[PET-MAD-S 1.6 (machine-learned potential)] ordered Sn0.2Si0.8 (I-4m2): unit-cell volume = 455.8 Å³, number of atoms in the cell = 20
[r2SCAN] W3Lu2O12 (R-3c): cell volume V (hexagonal axes, Z = 6) = 2147 Å³
[r2SCAN] Rb2TiO3 (C2/c): unit cell volume = 1510 Å³, number of formula units Z = 12
[r2SCAN] InAsSnS (R3m): volume of the unit cell (hexagonal axes, 12 atoms) = 330.2 Å³